Simulation summary

SrAu3Ge (P4/nmm) by r²SCAN => highest phonon energy 28 meV